DFT results

formula	symmetry	case	functional	remark	energy of defect formation with the Fermi level at the gap centre [eV]
La2SiO4Se	Pbcm	Mg on La's site, site 4d at 0.38 0.54 0.25, in the growth that favours it most	r2SCAN with HSE06 band edges	further charges may be stable	0.25
AsInTeZn	R3m	N replacing Te, at the defect's most favorable μ limit	r2SCAN+rVV10 with HSE06 band edges	-	2.06
CaH2P2O7	C2/c	O vacancy, site 8f at 0.09 0.24 0.6, in the growth that favours it most	r2SCAN with HSE06 band edges	further charges may be stable	2.42
brannerite-type magnesium metavanadate	-	vacant vanadium site, at the defect's most favorable μ limit	r2SCAN with HSE06 band edges	-	5.59
2H-tungsten(IV) selenide	P63/mmc	interstitial H atom, at the defect's most favorable μ limit	r2SCAN+rVV10 with HSE06 band edges	-	1.69
scheelite-type calcium molybdenum oxide	I41/a	Li replacing Ca, at the defect's most favorable μ limit	r2SCAN with HSE06 band edges	-	0.84
MgO3Zn2	Imm2	interstitial Mg, at the defect's most favorable μ limit	r2SCAN with HSE06 band edges	further charges may be stable	1.75
tetragonal barium metatitanate	P4mm	N replacing O, Wyckoff position 2c at (0.5, 0, 0.52), growth conditions giving the defect its lowest formation energy	r2SCAN with HSE06 band edges	By its imaginary polar vibration the perfect crystal would distort at 0 K, and these numbers are for the undistorted form	1.86
indium sesquitelluride	I41md	Mg replacing In, at the defect's most favorable μ limit	r2SCAN+rVV10 with HSE06 band edges	further charges may be stable	0.44
Y2Se3	Fddd	La on Y's site, site 16g at 0.12 0.12 0.38, in the growth that favours it most	r2SCAN+rVV10 with HSE06 band edges	-	0.58
N2OSrW	P1	vacant N site, 1a site (0.26, 0.71, 0.74), in equilibrium with the host's decomposition products	r2SCAN with HSE06 band edges	further charges may be stable	-0.12
Al6F21NaRb2	C2	Nd replacing Na, at the defect's most favorable μ limit	r2SCAN with HSE06 band edges	further charges may be stable; By its imaginary polar vibration the perfect crystal would distort at 0 K, and these numbers are for the undistorted form	-2.62
N3ScY2	P-3m1	Zr replacing Sc, at the defect's most favorable μ limit	r2SCAN with HSE06 band edges	further charges may be stable; Its formation energy is below zero at every Fermi level, so either the crystal takes up this defect in bulk, or a competing phase that would limit it isn't listed	-1.12
ordered Cd0.5Zn0.5Te	Cm	Li replacing Cd, 2a site (0.24, 0, 0.91), most favorable growth conditions for the defect	r2SCAN+rVV10 with HSE06 band edges	-	-0.09
rhombohedral lanthanum gallium oxide	-	Mg replacing La, at the defect's most favorable μ limit	r2SCAN with HSE06 band edges	further charges may be stable	1.28
spinel magnesium scandium sulfide	-	F replacing S, at the defect's most favorable μ limit	r2SCAN with HSE06 band edges	-	0.60